crystal; symmetry; case; theory; remark; result; lab value
Ti6C4As; Cmcm; -; DFT-r2SCAN; -; "small-sphere absorption in water over the 400–700 nm range 12 μm²/μm³; small-sphere absorption in water over the 700–1350 nm range 5.7 μm²/μm³"; -
BaAg2ZnSn; No. 44; -; DFT-PBEsol; -; minimum optical phonon frequency ω_min at the Γ point (imaginary modes negative) 51.38 1/cm; -
MgGa2Te4; I422; at 4 GPa; WC; -; mean density of states in a window of roughly ±0.2 eV centred on E_F 0.089 states/eV per atom; -
NaLuS2; R-3m; -; vdW-DF3-opt2; -; heat of formation -1.92 eV per atom; -
V3C2; Cmcm; (023) surface; r²SCAN+rVV10; -; E_surf 3.03 J/m^2; -
CaAg4Sb2; R-3m; -; DFT-r2SCAN; -; "reflectivity for light of wavelength 450 nm 46 %; reflectivity for light of wavelength 550 nm 53 %; reflectivity for light of wavelength 633 nm 54 %; reflectivity for light of wavelength 650 nm 53 %"; -
C4H2N4S4; C2/c; at 6 GPa; r²SCAN+D3(BJ); -; theoretical bandgap energy 3.09 eV; -
Sr2FeAlO6; No. 123; -; r²SCAN+U; -; "phonon band center 319 1/cm; Θ_D from the first moment of the phonon DOS 612 K; widest phononic band gap 0 1/cm; ZPE 59.4 meV per atom; heat capacity per unit mass at constant volume and 298 K 0.569 J/g·K"; -
SnSeTe; No. 12; ε_biax = +1% in the (100) plane, all other strains zero; DFT-PBEsol; -; "average nearest-neighbor distance 2.863 Å; minimum distance from Te to its nearest neighbors 2.979 Å; maximum first-shell bond length around tellurium 3.281 Å"; -
perovskite YScO3(100) grown on orthorhombic CaTiO3(001); -; -; r²SCAN+rVV10; -; "interface separation energy 2.81 J/m^2; smallest cross-interface atomic separation 1.96 Å; interface dipole potential -0.000152 eV"; -
Sc4Pd2Ga5; No. 10; -; DFT-r2SCAN; -; maximum ρλ over the transport axes 25.9 ×10⁻¹⁶ Ω m²; -
2H-WS2; P63/mmc; Cl on S's site next to Ta on W's site; DFT-HSE06; -; total spin moment for q = 0 0 μ_B; -
ZrTaOs2; No. 221; -; DFT-r2SCAN; -; bulk modulus B_0 252 GPa; -
AgPtO2; No. 10; -; DFT-r2SCAN; -; "mean on-site force constant Φ_ii of Ag 94 N/m; mean on-site force constant Φ_ii of Pt 529 N/m; mean on-site force constant Φ_ii of O 255 N/m"; -
CrFCl2; No. 71; (001) in-plane biaxial strain of +2%; vdW-DF-C09; -; net magnetic moment μ 0.75 μ_B/atom; -
orthorhombic CaBr2; -; structure relaxed with r2SCAN+rVV10; diffusion Monte Carlo; -; cohesive energy E_coh 3.92 eV per atom; cohesive energy = 3.76 eV per atom (heats of formation)
Rb2CdI2Cl2; No. 40; -; DFT-HSE06; -; "theoretical minimum vertical gap between the valence and conduction bands 4.52 eV; theoretical band gap with SOC 4.24 eV; theoretical minimum vertical band gap in the presence of SOC 4.24 eV"; -
Zr4Co2In5 (10-1) surface; No. 10; outermost layer In, subsurface In; DFT-r2SCAN; -; work function Φ 4.51 eV; -
In2(CN2)3; No. 167; silicon incorporated on the nitrogen sublattice; DFT-HSE06; further charges may be stable; "(+3/+1) charge transition level above the VBM 2.09 eV; (+3/+1) charge transition level below the CBM 1.28 eV; (+1/−1) charge transition level above the VBM 2.27 eV; (+1/−1) charge transition level below the CBM 1.09 eV"; -
amorphous HfO2/ReTi interface; -; -; DFT-r2SCAN; a learned potential made the glass; "work function of the separated electrode 3.526 eV; unrelaxed work of adhesion 3.734 J/m^2"; -
Mn4GeAs3; Pmm2; -; DFT-r2SCAN; -; density of states at the Fermi level 0.40 per eV per atom; -
Hf2MnSi2; No. 127; -; DFT-r2SCAN; -; "modulus of rigidity (G) 101 GPa; E 245 GPa"; -
trigonal BaMg2P2(0001) grown on cubic Si(111); -; -; r²SCAN+rVV10; -; smallest cross-interface atomic separation 2.37 Å; -
Y2BeAlBO7; P21; -; DFT-r2SCAN; -; bulk modulus B_0 176 GPa; -